compound & symmetry & method & remark & result \\
\hline
CaFeO2 & R-3m, no. 166 & r²SCAN+U & the magnetic order is undecided & net moment 0.00 μB/formula unit \\
Ge2In4MgN8Zn & Pm, no. 6 & r²SCANh & - & net magnetic moment 0.00 μB per formula unit \\
In6NbSc4Ti & I4/mmm, no. 139 & hybrid DFT (HSE06) & doubtful; another spin order may be lower & total spin moment 1.81 μB per formula unit \\
NbO4V & Pmn21, no. 31 & r²SCAN+rVV10 & another spin order may be lower & total magnetic moment per formula unit 1.59 μB \\